Calculated properties

Task: estimate the hybrid DFT (HSE06) result for molybdenum at the arsenic position in Ca2BiO2(AsO4) (Cmc2_1).
Answer: donor level (+1/0) above Ev 2.97 eV, donor level (+1/0) below Ec 1.56 eV, acceptor level (0/−1) above Ev 3.86 eV and acceptor level (0/−1) below Ec 0.66 eV

Q: What does r²SCAN with HSE06 band edges give for chlorine at the oxygen position in BZO (BaZrO3) (R-3c) (remark: further charges may be stable)?
A: The donor level (+1/0) above Ev is 4.70 eV and the donor level (+1/0) below Ec is 0.00 eV.

Q: What does DD-RSH-CAM give for magnesium at the indium position in InGaN2 (Pmc2_1)?
A: The acceptor level (0/−1) above Ev is 0.05 eV and the acceptor level (0/−1) below Ec is 1.67 eV.

Q: What does hybrid DFT (HSE06) give for Mg vacancy in Mg3WN4 (Pmn21) (site 2a at 0 0.16 0)?
A: The double acceptor level (−1/−2) above Ev is 1.41 eV and the double acceptor level (−1/−2) below Ec is 3.41 eV.

Q: What does hybrid DFT (HSE06) give for tantalum at the titanium position in tetragonal perovskite BTO (remark: further charges may be stable; By its imaginary polar vibration the perfect crystal would distort at 0 K, and these numbers are for the undistorted form)?
A: The donor level (+1/0) above Ev is 3.35 eV and the donor level (+1/0) below Ec is 0.00 eV.

Q: What does r²SCAN with HSE06 band edges give for Li on Cd's site in Cd2BeO3 (Cmc21)?
A: The acceptor level (0/−1) above Ev is 0.71 eV and the acceptor level (0/−1) below Ec is 1.44 eV.

Q: What does r²SCAN with HSE06 band edges give for aluminum at the zinc position in MgZn7O8 (P3m1) (Wyckoff 3d, x = 0.83, y = 0.17, z = 0.5) (remark: further charges may be stable)?
A: The donor level (+1/0) above Ev is 2.77 eV and the donor level (+1/0) below Ec is 0.04 eV.

Q: What does DD-RSH-CAM give for Ge on Mg's site in clinopyroxene MgGeO3 (C2/c) (site 4e at 0 0.09 0.25) (remark: further charges may be stable)?
A: The transition level (+2/0) above Ev is 4.82 eV and the transition level (+2/0) below Ec is 1.81 eV.

Q: What does DD-RSH-CAM give for the oxygen self-interstitial in Sr3P6O6N8 (P-3) (remark: further charges may be stable)?
A: The transition level (+1/−2) above Ev is 2.17 eV and the transition level (+1/−2) below Ec is 5.20 eV.

Task: estimate the DD-RSH-CAM result for potassium at the barium position in Ba3In2P4 (C2/c) (crystallographic site 8f, atomic coordinates (0.12, 0.37, 0.54)).
Answer: acceptor level (0/−1) above Ev 0.02 eV and acceptor level (0/−1) below Ec 1.90 eV

Task: estimate the DD-RSH-CAM result for sulfur at the phosphorus position in AlGeP (P3m1) (Wyckoff site 1b, x = 1/3, y = 2/3, z = 0.08) (remark: further charges may be stable).
Answer: donor level (+1/0) above Ev 1.28 eV and donor level (+1/0) below Ec 0.04 eV

Task: estimate the hybrid DFT (HSE06) result for chlorine at the oxygen position in zinc selenite (ZnSeO3) (Pnma) (on the 8d position, fractional coordinates 0.19, 0.08, 0.37).
Answer: donor level (+1/0) above Ev 3.11 eV, donor level (+1/0) below Ec 2.07 eV, acceptor level (0/−1) above Ev 3.86 eV and acceptor level (0/−1) below Ec 1.32 eV

Q: What does hybrid DFT (HSE06) give for a selenium monovacancy in α-germanium monoselenide?
A: The transition level (+2/0) above Ev is 0.53 eV and the transition level (+2/0) below Ec is 0.83 eV.

Task: estimate the hybrid DFT (HSE06) result for Sc on Hf's site in Ag3HfF7 (Cm) (remark: further charges may be stable).
Answer: acceptor level (0/−1) above Ev 1.01 eV and acceptor level (0/−1) below Ec 2.48 eV

Q: What does r²SCAN+rVV10 with HSE06 band edges give for the selenium self-interstitial in Mg3HgSe4 (Pmn2_1) (remark: further charges may be stable)?
A: The transition level (+2/0) above Ev is 0.50 eV, the transition level (+2/0) below Ec is 2.07 eV, the transition level (0/−2) above Ev is 2.53 eV and the transition level (0/−2) below Ec is 0.04 eV.

Q: What does hybrid DFT (HSE06) give for antisite fluorine on the oxygen sublattice in La3Mo4O16F (P-1) (Wyckoff position 2i (0.45, 0.83, 0.0))?
A: The donor level (+1/0) above Ev is 3.90 eV, the donor level (+1/0) below Ec is 1.19 eV, the acceptor level (0/−1) above Ev is 4.94 eV and the acceptor level (0/−1) below Ec is 0.15 eV.